Computed values

| Formula | Symmetry | Functional | Result |
|---|---|---|---|
| HfTaTe | #129 | r²SCAN+D3(BJ) | unit cell volume 136.3 Å³; number of formula units Z 2 |
| Co2B6O9ClF2(NO3) | P3 | r²SCAN+U+rVV10 | unit cell volume 253.2 Å³; number of atoms in the cell 24 |
| Hf2Pd2Cu2InAl | P-4m2 | r2SCAN | unit cell volume 129.4 Å³; number of formula units Z 1 |
| AlAs2In2N | #119 | r2SCAN | unit cell volume (12 atoms) 261.4 Å³ |